- Na4Ba2SrCaBi4 in No. 12: r2SCAN density 5.405 g/cm³, mean distance to the nearest neighbour 3.231 Å, lattice constant a 19.21 Å, lattice constant b 5.283 Å, lattice constant c 9.153 Å, β of the conventional cell 118.4 °
- Fm-3m TiC(100) on top of P2_1/c Ba2TiO4(001): r2SCAN+rVV10 (remark: this method failed a lab check: work of separation) work of separation 0.628 J/m²
- Cu2Ru3O8 in C2/m, (100) surface, 4.7 Å film: PBEsol+SOC (remark: doubtful: it includes the strain energy of another functional's geometry) surface energy 0.36 J/m2
- Nd2Te3 in Pnma: r2SCAN+rVV10 mean phonon frequency (Nd) 101 cm-1, mean phonon frequency (Te) 102 cm-1
- BiIn2Se4 in No. 126, point defect Cl_Se: DD-RSH-CAM transition level above valence band (+1/-1) 1.97 eV, transition level below conduction band (+1/-1) 0.54 eV
- K2ScGaF6 in No. 225: r2SCAN shifted to the HSE06 gap onset of direct absorption at 10 per μm 5.30 eV, direct absorption at 589 nm 0.00 per μm, efficiency of an ideal solar cell 0.5 μm thick by direct absorption 0.0 %
- Zr2Nb4Mn7 in R-3m, (11-26) surface, no spin: PBEsol work function 4.09 eV
- YN in No. 194, temperature: 300, mass of: N, mass: 28.0: Boltzmann equation in the hybrid HSE06, with N's mass set to 28 share of the lattice thermal conductivity that is tunnelling between modes at 300 K by the Boltzmann equation in HSE06, with one element's mass changed 0.37 %, share of the heat-carrying phonons' scattering that is by four-phonon collisions at 300 K by the Boltzmann equation in HSE06, with one element's mass changed 5.9 %, free path beyond which half of the heat is carried at 300 K by the Boltzmann equation in HSE06, with one element's mass changed 84.4 nm, lattice thermal conductivity along a at 300 K by the Boltzmann equation in HSE06, with one element's mass changed 27.08 W/(m K), lattice thermal conductivity along b at 300 K by the Boltzmann equation in HSE06, with one element's mass changed 27.08 W/(m K), lattice thermal conductivity along c at 300 K by the Boltzmann equation in HSE06, with one element's mass changed 61.10 W/(m K)
- Cs3KLi2P2 in No. 6: DSH+SOC calculated band gap 2.11 eV
- RbCuCrCl6 in No. 5: HSE06 calculated band gap 2.86 eV
- CaScIn in No. 194: r2SCAN (remark: metallic, and in good metals electrons carry most of the heat) bulk over shear modulus 1.30, longitudinal sound speed 4.82 km/s, transverse sound speed 2.97 km/s, mean sound speed 3.28 km/s, Debye temperature 327 K, minimum lattice thermal conductivity 0.67 W/(m K)
- Ba4FeIrO8 in Cmmm: HSE06 calculated least direct gap 1.42 eV
- a-Al21.5Ba10.3Si7.7La3.4O44.4N12.5: r2SCAN+rVV10 (remark: a learned potential made the glass; this method failed its lab check; its conductivities tend to be low) Allen-Feldman thermal conductivity (600 K) 0.822 W/(m K)
- NdGdCu2O2S2 in P4mm: r2SCAN (remark: 4f levels left out) energy above hull 14 meV/atom, density 6.86 g/cm³, net moment without the 4f moments of Nd 0.00 μB per formula unit
- TiTe3 in No. 11: r2SCAN+rVV10 (remark: metallic, and in good metals electrons carry most of the heat) bulk over shear modulus 2.11, longitudinal sound speed 2.94 km/s, transverse sound speed 1.58 km/s, mean sound speed 1.77 km/s, Debye temperature 175 K, minimum lattice thermal conductivity 0.38 W/(m K)
- U2RuPt3Si4 in No. 115: r2SCAN field gradient Vzz (Ru) -10.7 ×10²¹ V/m², field gradient's asymmetry (Ru) 0.00, quadrupole coupling size (Ru) 119 MHz, highest NQR line (Ru) 35.7 MHz